## hexagonal Li3P, (11-20)-plane biaxial strain: +1.5%, cell clamped out of plane
HSE06 results
computed energy band gap: 1.31 eV

## LiSeH (P41)
G0W0 with spin-orbit coupling results
computed energy band gap: 5.22 eV

## Sr2YCu3O7 (Pmmm)
r2SCAN results
computed energy band gap: 0.00 eV

## ThRu (Pm-3m)
r²SCAN+rVV10 results
computed energy band gap: 0.00 eV

## Ta6MnCoC8 (C2/m)
PBE results
computed energy band gap: 0.00 eV

## L10 AuCu (P4/mmm)
SCAN results
computed energy band gap: 0.00 eV

## OsAl2 (I4/mmm), +1% biaxial strain in the (110) plane
mBJ results
computed energy band gap: 0.37 eV

## ScTlMo2O8 (P-3m1), uniaxially strained by -1.2% along [0001]
LDA results
computed energy band gap: 3.35 eV